formula	space group	case	functional	remark	result
BaHg2O2Cl2	P4/mbm, #127	-	r²SCAN	-	size of the O NMR quadrupolar coupling C_Q 7.44 MHz; O NQR frequency ν_NQR (highest line) 2.11 MHz
Zr4PtCu	I422, #97	-	PBEsol	-	minimum optical phonon frequency ω_min at the Γ point (imaginary modes negative) 105.0 cm⁻¹
KAlSb4	Pnma	(101) surface	r²SCAN	on (101), C next to Al, H to Sb	adsorption energy ΔE_ads of CH4 dissociated into neighboring fragments, calculated with r2SCAN 0.93 eV
Pd2Ni	I4/mmm, #139	+2% axial strain in the [001] direction	SevenNet-l3i5 (machine-learned potential)	doubtful: it relaxed to a cell whose proportions differ from the given one's by over 8%	minimum optical phonon frequency ω_min at the Γ point (imaginary modes negative) 121.5 cm⁻¹
Mn2AlCr3S8	R-3m, #166	-	r²SCAN	-	u_rms,∥c(S, 298 K) 0.080 Å; root-mean-square displacement of sulfur perpendicular to the c axis at 298 K 0.082 Å
MoGaB	Cmcm, #63	-	r²SCAN	-	ρ 8.42 g/cm³; E_hull (compound itself excluded from the hull) 43 meV per atom; E_coh 5.20 eV atom⁻¹; DOS at the Fermi level 0.23 per eV per atom
LaRh6Si3Sb	P-6m2, #187	-	r²SCAN	-	ε″ (interband, 0.5 eV) 24; ε″ (interband, 0.75 eV) 31; ε″ (interband, 1 eV) 24; ε″ (interband, 1.25 eV) 23; ε″ (interband, 1.5 eV) 31; ε″ (interband, 2 eV) 21
CaVRh2	P4/mmm, #123	-	r²SCAN	-	total magnetic moment per atom 0.20 μB per atom
Pt2GaSi2	P63/mmc, #194	-	r²SCAN	-	Pt 5d electron count per atom (filled states) 8.9; normalized first moment of the occupied Pt 5d projected density of states about E_F -4.71 eV; Ga 4s electron count per atom (filled states) 1.3; normalized first moment of the occupied Ga 4s projected density of states about E_F -6.50 eV; Ga 4p electron count per atom (filled states) 2.2; normalized first moment of the occupied Ga 4p projected density of states about E_F -3.79 eV
Sc2Ni4Zn3	Cmce	-	r²SCAN	-	σ_abs/V for a small spherical nanoparticle in water at λ = 400–700 nm 16 μm²/μm³; σ_abs/V for a small spherical nanoparticle in water at λ = 700–1350 nm 4.3 μm²/μm³
MgZr2Ni2	P4/mbm, #127	-	r²SCAN	-	σ_abs/V for a small spherical nanoparticle in water at λ = 400–700 nm 14 μm²/μm³; σ_abs/V for a small spherical nanoparticle in water at λ = 700–1350 nm 5.3 μm²/μm³
CsWO2F3	Imma	-	r²SCAN	-	Pugh ratio (K/G) 2.77; compressional wave velocity 2.56 km/s; shear wave velocity 1.27 km/s; mean sound velocity v_m 1.42 km/s; Θ_D 160 K; minimum lattice thermal conductivity κ_min 0.40 W m-1 K-1
NaAu2PSe4	I222, #23	-	r2SCAN+rVV10	-	electron effective mass 0.87 m0
Na2MnTeO6	R3	spins alternating (10-11) planes	r²SCAN	-	ρ 4.532 g/cm³; average nearest-neighbor distance 1.984 Å
Li4Ni3Fe3Sn2O16	Cm, #8	-	r2SCAN+U	-	mean net atomic charge of Li from Bader analysis 0.89 e; mean net atomic charge of Ni from Bader analysis 1.49 e; mean net atomic charge of Fe from Bader analysis 1.94 e; mean net atomic charge of Sn from Bader analysis 2.56 e; mean net atomic charge of O from Bader analysis -1.19 e
CsBiHgBr6	P312, #149	-	HSE06	-	calculated minimum direct band gap 3.64 eV; calculated energy gap including spin-orbit interaction 3.18 eV; calculated lowest direct bandgap including spin-orbit interaction 3.21 eV
CaMg2N2 (0001) [P-3m1] deposited on Cu2O (111) [Pn-3m]	-	-	r2SCAN+rVV10 with HSE06 band edges	-	valence band step from the substrate to the film 0.401 eV; conduction band step from the substrate to the film 1.75 eV
TlNiCl3	P63/mmc	-	r2SCAN+U	-	energy above the convex hull 0.0 meV per atom; ρ 5.08 g/cm³; formation energy per atom including spin-orbit coupling -1.067 eV atom⁻¹
Pd5GaP	P4/mmm	-	r2SCAN+SOC	The undoped crystal's own electrons and holes change the coefficient by 10 μV/K or more up to 10²⁰ per cm³ at 300 K, up to 10²¹ at 600 K and up to 10²¹ at 900 K, and the second set's often at heavier doping and lower temperature too. Those values, of which some even have their sign reversed, hang on the overlap, and on giving electrons and holes the same relaxation time. r2SCAN can close a real gap	conductivity-to-relaxation-time ratio (undoped, a direction, 300 K) 170 ×10¹⁸ per Ω m s; conductivity-to-relaxation-time ratio (undoped, a direction, 600 K) 180 ×10¹⁸ per Ω m s; conductivity-to-relaxation-time ratio (undoped, a direction, 900 K) 180 ×10¹⁸ per Ω m s; σ_c/τ (undoped, 300 K) 250 ×10¹⁸ per Ω m s; σ_c/τ (undoped, 600 K) 250 ×10¹⁸ per Ω m s; σ_c/τ (undoped, 900 K) 250 ×10¹⁸ per Ω m s
ordered In0.4Ga0.6P	Cm, #8	-	PBEsol	-	directionally averaged hole effective mass (harmonic mean) 0.183 m0
Hf2ZrP	Cmcm, #63	-	r²SCAN	-	ΔH_f -0.89 eV atom⁻¹
Fe5Co3	Cmmm, #65	-	r²SCAN	-	compression modulus 203 GPa
Al6Ge5	R-3c, #167	positive charge carriers (holes)	r2SCAN+SOC	The undoped crystal's own electrons and holes change the coefficient by 10 μV/K or more up to 10¹⁸ per cm³ at 600 K and up to 10¹⁹ at 900 K, and the second set's often at heavier doping and lower temperature too. Those values, of which some even have their sign reversed, hang on the gap, and on giving electrons and holes the same relaxation time. r2SCAN usually makes a gap too narrow. HSE06 gives these bands a gap of 0.78 eV	absolute Seebeck coefficient S(T = 300 K) at doping level N = 1e+18 cm⁻³ 422 uV/K; absolute Seebeck coefficient S(T = 300 K) at doping level N = 1e+19 cm⁻³ 232 uV/K; absolute Seebeck coefficient S(T = 300 K) at doping level N = 1e+20 cm⁻³ 100 uV/K; absolute Seebeck coefficient S(T = 300 K) at doping level N = 1e+21 cm⁻³ 66 uV/K
rutile germanium oxide	P42/mnm, #136	-	r2SCAN with HSE06 band edges	-	p-type doping limit above the VBM 0.46 eV